{"formula": "monoclinic MnZnS2", "sg": "#8", "xc": "PET-OMat-S (machine-learned potential)", "cell volume (8 atoms) [Å³]": 169.4, "volume per atom [Å³]": 21.17}
{"formula": "NiCoIr2O6", "sg": "Pmmm", "xc": "r2SCAN+U", "cell volume (Z = 4) [Å³]": 420.0}